Calculated properties

Calculations on In₃TePS (P3m1) with r2SCAN meta-GGA yield a phonon contribution to the basal-plane electrical resistivity at room temperature of 25.66 μΩ cm, a phonon contribution to the c-axis resistivity at room temperature of 26.97 μΩ cm, an electron-phonon interaction constant lambda of 0.672 and an electron mean free path at room temperature of 6.263 nm.
Calculations on VMoF₆ (R3̄) with r2SCAN meta-GGA yield a wavenumber of the lowest-lying optical phonon at the Brillouin zone centre (negative if imaginary) of 127.6 cm⁻¹.